DFT results

Calculations on C₁₅H₅BBr₆F₂N₂ (C2/c) with r²SCAN+rVV10 yield a quadrupole coupling size (N) of 2.34 MHz, a highest NQR line (N) of 2.11 MHz, a field gradient Vzz (F) of 14.8 ×10²¹ V/m² and a field gradient's asymmetry (F) of 0.06. Calculations on C₈H₁₂ClN₃O₃S (P2₁) with r²SCAN+rVV10 yield a quadrupole coupling size (Cl) of 3.59 MHz and a highest NQR line (Cl) of 1.99 MHz. With DFT (r2SCAN), we obtain for Cu₂MgSiS₄ (Pmn2₁) a quadrupole coupling size (Mg) of 2.51 MHz, a highest NQR line (Mg) of 0.725 MHz, a field gradient Vzz (Si) of 0.198 ×10²¹ V/m² and a field gradient's asymmetry (Si) of 0.88. With DFT (r2SCAN), we obtain for MoCuP2 (P63/mmc) a quadrupole coupling size (Cu) of 12.7 MHz, a highest NQR line (Cu) of 6.33 MHz, a field gradient Vzz (P) of 1.17 ×10²¹ V/m² and a field gradient's asymmetry (P) of 0.00. Calculations on CaNi₄SbAs₂ (P4/mmm) with DFT (r2SCAN) yield a quadrupole coupling size (Ni) of 10.5 MHz, a highest NQR line (Ni) of 5.30 MHz, a field gradient Vzz (Sb) of 6.76 ×10²¹ V/m², a field gradient's asymmetry (Sb) of 0.00, a quadrupole coupling size (Sb) of 88.8 MHz and a highest NQR line (Sb) of 26.6 MHz. Calculations on LaPdPtIn (P-6m2) with DFT (r2SCAN) yield a quadrupole coupling size (In) of 347 MHz and a highest NQR line (In) of 57.8 MHz. Calculations on Dion–Jacobson layered perovskite rubidium calcium tantalate with DFT (r2SCAN) yield a quadrupole coupling size (Ca) of 1.07 MHz and a highest NQR line (Ca) of 0.229 MHz. Calculations on K₂La₂IrO₇ (R-3c) with DFT (r2SCAN) yield a quadrupole coupling size (La) of 70.6 MHz and a highest NQR line (La) of 15.1 MHz. With DFT (r2SCAN), we obtain for KNa₃MoO₅ (C2/m) a quadrupole coupling size (Mo) of 7.85 MHz and a highest NQR line (Mo) of 2.35 MHz. With r²SCAN+U, we obtain for SrCaCrF7 (Pnma) a quadrupole coupling size (Ca) of 2.10 MHz, a highest NQR line (Ca) of 0.444 MHz, a field gradient Vzz (Cr) of -1.57 ×10²¹ V/m², a field gradient's asymmetry (Cr) of 0.49, a quadrupole coupling size (Cr) of 5.71 MHz and a highest NQR line (Cr) of 2.96 MHz. Calculations on CrTiVO₆ (P4₂nm) with r²SCAN+U yield a quadrupole coupling size (Ti) of 3.44 MHz, a highest NQR line (Ti) of 0.694 MHz, a field gradient Vzz (V) of 2.19 ×10²¹ V/m², a field gradient's asymmetry (V) of 0.60, a quadrupole coupling size (V) of 2.76 MHz and a highest NQR line (V) of 0.568 MHz. With DFT (r2SCAN), we obtain for TiNi₂Pt₈ (C2/m) a quadrupole coupling size (Ni) of 17.3 MHz and a highest NQR line (Ni) of 9.00 MHz. With DFT (r2SCAN), we obtain for CrMnFeAl (R3m) a quadrupole coupling size (Al) of 1.28 MHz and a highest NQR line (Al) of 0.383 MHz. Calculations on ScNiRu2C (P4/mmm) with DFT (r2SCAN) yield a quadrupole coupling size (Ni) of 14.6 MHz, a highest NQR line (Ni) of 7.32 MHz, a field gradient Vzz (Ru) of 7.93 ×10²¹ V/m², a field gradient's asymmetry (Ru) of 0.48, a quadrupole coupling size (Ru) of 88.3 MHz and a highest NQR line (Ru) of 25.4 MHz. With DFT (r2SCAN), we obtain for Zr5Ga2Sb (I4/mcm) a quadrupole coupling size (Sb) of 38.3 MHz and a highest NQR line (Sb) of 11.5 MHz. Calculations on Cs4AsH (C2/c) with r²SCAN+rVV10 yield a quadrupole coupling size (H) of 0.0027 MHz and a highest NQR line (H) of 0.0023 MHz.